DFT results

Task: estimate the r2SCAN+rVV10 result for SnIrOsTa2Sb (R3m).
Answer: unit-cell volume (hexagonal axes) 353.7 Å³, number of formula units Z 3 and volume per atom 19.65 Å³

Q: What does vdW-DF3-opt1 give for PbMgS2 (Pmc21)?
A: The conventional cell volume is 215.1 Å³ and the number of atoms in the cell is 8.

Task: estimate the r2SCAN result for Zr2CaKF11 (P-1).
Answer: unit cell volume (Z = 1) 248.0 Å³

Task: estimate the SevenNet-l3i5 (machine-learned potential) result for AuNaHPS4 (P1).
Answer: unit-cell volume (Z = 1) 203.5 Å³

Task: estimate the rev-vdW-DF2 result for Ta2Hf2SSe7 (P3m1).
Answer: cell volume V 274.2 Å³, number of atoms in the cell 12 and volume per atom 22.85 Å³

Q: What does PBE give for InCo4Fe2Si (R-3m)?
A: The unit cell volume (hexagonal axes, Z = 3) is 294.3 Å³.

Q: What does PET-OMat-S+D3(BJ) (machine-learned potential) give for LiSeAsS (Cm)?
A: The cell volume V is 154.3 Å³ and the number of formula units Z is 2.

Task: estimate the rigid-ion Morse (force field) result for GeSi2O6 (C2).
Answer: volume of the unit cell (18 atoms) 247.3 Å³ and volume per atom 13.74 Å³

Task: estimate the r2SCAN result for magnesium cyanamide (MgCN2) (R-3m).
Answer: volume of the conventional unit cell (hexagonal axes, Z = 3) 130.3 Å³

Task: estimate the r2SCAN+rVV10 result for SrNa6Br8 (Fm-3m).
Answer: unit cell volume (60 atoms) 1680 Å³

Q: What does MACE-MPA-0 (machine-learned potential) give for ordered NaCl0.8Br0.2 (C2/m)?
A: The cell volume V (20 atoms) is 484.2 Å³.

Task: estimate the r2SCAN+rVV10 result for Tl4OIF (P21/m).
Answer: unit cell volume (14 atoms) 406.6 Å³

Task: estimate the r2SCAN result for HfEuO3 (Imma).
Answer: unit cell volume (20 atoms) 271.2 Å³ and volume per atom 13.56 Å³

Task: estimate the r2SCAN+D4 result for HHgCl3 (P-1).
Answer: conventional cell volume (10 atoms) 251.5 Å³ and volume per atom 25.15 Å³

Task: estimate the MACE-MPA-0 (machine-learned potential) result for chalcopyrite cadmium germanium arsenide (I-42d).
Answer: volume of the conventional unit cell (16 atoms) 421.4 Å³ and volume per atom 26.33 Å³

Q: What does BEEF-vdW give for SrReN3 (Cc)?
A: The volume of the conventional unit cell is 411.0 Å³ and the number of formula units Z is 4.

Q: What does r2SCAN give for RbCsB11C (P4mm)?
A: The unit cell volume is 154.7 Å³ and the number of atoms in the cell is 14.

Task: estimate the PBEsol result for V2FeCuO7 (C2).
Answer: cell volume 257.3 Å³, number of atoms in the cell 22 and volume per atom 11.69 Å³

Q: What does PBEsol give for VCrCsCl6 (P312)?
A: The unit-cell volume (Z = 1) is 259.0 Å³.

Task: estimate the PBE result for HgPdSm (P-62m).
Answer: unit cell volume 204.2 Å³ and number of formula units Z 3

Q: What does PBEsol give for YGdO3 (P3m1)?
A: The cell volume is 67.83 Å³ and the number of atoms in the cell is 5.

Q: What does PET-OMat-S (machine-learned potential) give for CrTi2Si6 (C222)?
A: The cell volume is 240.2 Å³ and the number of formula units Z is 2.

Q: What does HSE06 give for Y3C2 (R-3m)?
A: The unit-cell volume (hexagonal axes, 15 atoms) is 322.7 Å³.

Q: What does r2SCAN give for L10 HgPt?
A: The unit cell volume (2 atoms) is 35.18 Å³.